Computed values

According to DFT-r2SCAN, Zr5Co2In4 (space group #55) has a maximum ρλ over the transport axes of 168 ×10⁻¹⁶ Ω m². At the DFT-r2SCAN level, SrCu2Au4 (space group I4/mmm) shows a maximum ρλ over the transport axes of 14.3 ×10⁻¹⁶ Ω m². According to DFT-r2SCAN, CoAu3Al6 (space group P3m1) has a maximum ρλ over the transport axes of 55.1 ×10⁻¹⁶ Ω m². At the DFT-r2SCAN level, Ba2Ir2In (space group #71) shows a maximum ρλ over the transport axes of 65.1 ×10⁻¹⁶ Ω m². According to r2SCAN+rVV10, Ca5Zn2Bi5 (space group #12) has a maximum ρλ over the transport axes of 77.5 ×10⁻¹⁶ Ω m². At the DFT-r2SCAN level, CaLa3Pt3 (space group #148) shows a maximum ρλ over the transport axes of 37.4 ×10⁻¹⁶ Ω m². At the DFT-r2SCAN level, YCo2AlC (space group Cmcm) shows a maximum ρλ over the transport axes of 22.8 ×10⁻¹⁶ Ω m². According to DFT-r2SCAN, LaMgPd4Sn2 (space group R-3m) has a maximum ρλ over the transport axes of 26.0 ×10⁻¹⁶ Ω m².